Computed values

r²SCAN+rVV10 run on SrAl2Te2Se2 (space group Cccm), (010) surface, ending in half a plane of Sr over Te, from the bulk band edges finished: surface electron affinity (EA) = 1.9 eV
TASK run on I6Rb2Re (space group Fm-3m), (111) slab, 13.0-Å-thick slab (remark: not the ground state) finished: surface electron affinity (EA) = 3.6 eV
r2SCAN meta-GGA run on B3O6Y (space group Ibam), (010) slab, outermost layer B, subsurface O, from the bulk band edges finished: surface electron affinity (EA) = 2.0 eV
HSE06 hybrid DFT run on PbSb2O6-type CaO6Sb2, (10-10) slab, outermost layer half a layer of CaO2, subsurface Sb, from the bulk band edges finished: surface electron affinity (EA) = 3.7 eV
HSE06 hybrid DFT run on Ag2CdS3SeSn (space group Cm), (11-2) slab, outermost layer Se, subsurface Sn, from the bulk band edges finished: surface electron affinity (EA) = 4.8 eV
HSE06 hybrid DFT run on antifluorite GeMg2, (331) slab, outermost layer Mg, subsurface Ge, from the bulk band edges finished: surface electron affinity (EA) = 3.4 eV
HSE06 hybrid DFT run on Rh5Sb5Ta4 (space group I-4), (110) slab, outermost layer Sb, subsurface Rh, from the bulk band edges finished: surface electron affinity (EA) = 3.5 eV
r2SCAN meta-GGA run on AgHfO5P (space group C2/c), (100) slab, outermost layer O, subsurface O and AgHfOP, from the bulk band edges finished: surface electron affinity (EA) = 3.1 eV
r2SCAN meta-GGA run on CF-type Al2CaO4, (101) slab, outermost layer O (out of AlO), subsurface half a layer of O, Al (out of AlO) and Ca, from the bulk band edges finished: surface electron affinity (EA) = 2.3 eV
r2SCAN meta-GGA run on Ag2CaS2 (space group P-3m1), (11-20) slab, 10.3-Å-thick slab finished: surface electron affinity (EA) = 3.6 eV
r²SCAN+rVV10 run on C12H24Br2FeN24O6 (space group P-1), (101) slab, outermost layer H, subsurface HBr (out of HNBr), C, CH, 2 N (out of HN2), 3 N (out of 4 N) and N, from the bulk band edges finished: surface electron affinity (EA) = 4.4 eV
r2SCAN meta-GGA run on Pb6CdTeO10 (space group C2221), (110) surface, ending in Pb over half a plane of Pb2O2 and O, from the bulk band edges finished: surface electron affinity (EA) = 2.7 eV